DFT (PBEsol) predicts that TiCo2Zn3 (Cmmm) has a unit cell volume of 150.2 Å³ and a number of formula units Z of 2.

PET-MAD-S 1.6 (machine-learned potential) predicts that WTeMo2O12 (P4) has a unit cell volume (Z = 1) of 210.9 Å³.

HSE06+D3(BJ) gives TiTaSnSe6 (P3m1) a unit cell volume of 195.6 Å³ and a number of atoms in the cell of 9.

DFT (r2SCAN) predicts that Cd₃MgSeTe₃ (#160) has a unit cell volume (hexagonal axes) of 792.5 Å³, a number of formula units Z of 3 and a volume per atom of 33.02 Å³.